DFT results

compound; space group; method; remark; total magnetic moment [μB/formula unit]
cubic thallium technetium bromide (Tl₂TcBr₆); Fm3̄m; DFT (r2SCAN); -; 0.00
monoclinic Cd₃Se₂S; Cc; r2SCAN+rVV10; -; 0.00
TiPtCo2; P21/m; DFT (r2SCAN); another spin order may be lower; 2.70
tetragonal FeHgAsO; P4/nmm; DFT (r2SCAN); -; 0.00
half-Heusler YPdSb; -; r2SCAN+rVV10; -; 0.00
Ca2SnSe4; Cmmm; r2SCAN+rVV10; -; 0.00
orthorhombic potassium terbium copper telluride (KTb₂CuTe₄); Cmcm; DFT (r2SCAN); 4f moments left out; 0.00
tetragonal intermetallic MnPd; P4/mmm; PBEsol+SOC; not the ground state; 4.35
cubic intermetallic CoMn; Pm3̄m; DFT (r2SCAN); -; 4.06
monoclinic RhSbTeO₆; Cc; r2SCAN+rVV10; -; 0.00
C14 ZrAl₂; -; DFT (r2SCAN); -; 0.00
orthorhombic iron cobalt nickel germanide (Fe₂CoNiGe₈); Immm; DFT (r2SCAN); another spin order may be lower; 1.50
K2NiF4-type Ba₂ZrO₄; -; r2SCAN0; -; 0.00
tetragonal Co₂PCl; P4̄m2; DFT (PBE); "doubtful; another spin order may be lower"; 1.75
tetragonal yttrium chromium platinum germanide (Y₂CrPt₄Ge₃); P4̄m2; DFT (r2SCAN); -; 0.00
CrP3O9; Cc; r2SCAN+U; -; 3.00